wurtzite zinc telluride (space group P6<sub>3</sub>mc) was studied in PBEsol+D3(BJ), where its unit cell volume (4 atoms) equals 108.0 Å³ and its volume per atom equals 27.00 Å³.
Within MACE-MPA-0 (machine-learned potential), Zn<sub>6</sub>S<sub>2</sub>Se<sub>3</sub>Te (space group P3m1) is found to have a unit cell volume (12 atoms) of 281.6 Å³.
Within r2SCAN, HgBe4Te2Se2 (space group P3m1) is found to have a volume of the conventional unit cell of 194.8 Å³, a number of atoms in the cell of 9 and a volume per atom of 21.64 Å³.
Within r2SCAN, Nd2CuO4 (space group Cmce) is found to have a cell volume V of 366.2 Å³, a number of formula units Z of 4 and a volume per atom of 13.08 Å³.
Within MACE-MPA-0 (machine-learned potential), Y<sub>2</sub>Lu<sub>2</sub>O<sub>3</sub>S<sub>3</sub> (space group Pm) is found to have a unit-cell volume (Z = 1) of 190.1 Å³.
MnPdF<sub>6</sub> (space group I4/m) was studied in r2SCAN+U, where its cell volume (Z = 2) equals 229.6 Å³.
KAuS<sub>3</sub> (space group C2/c) was studied in PBEsol, where its unit-cell volume (Z = 4) equals 511.0 Å³.
KDyF<sub>4</sub> (space group P4/mmm) was studied in r2SCAN, where its cell volume V (Z = 1) equals 90.42 Å³.